Simulation summary

* HfNb2B6 (P6/mmm): r2SCAN meta-GGA unscreened plasma frequency 6.84 eV, Fermi-surface rms average of v_F 8.12 ×10⁵ m/s, ρ_0 × λ 8.87 ×10⁻¹⁶ Ω m², ω_p,min 6.82 eV, maximum plasma frequency 6.88 eV, figure of merit ρλ along the optimal transport axis 8.75 ×10⁻¹⁶ Ω m²
* lanthanum vanadate (P21/c, #14), hydrogen interstitial defect: r2SCAN with HSE06 band edges trap level E_t − E_v (+1/0) 3.81 eV, donor ionization energy (+1/0) 1.34 eV, acceptor ionization energy (0/-1) 4.75 eV, trap depth E_c − E_t (0/-1) 0.40 eV
* MoP(10-10) covered by RhSi(100): r2SCAN+rVV10 interface separation energy 2.38 J/m2, minimum interfacial distance 2.24 angstrom, work function of RhSi minus that of MoP -0.81 eV
* Ag2SiTe3 (Cc, #9): mBJ average electron effective mass 0.17 m_e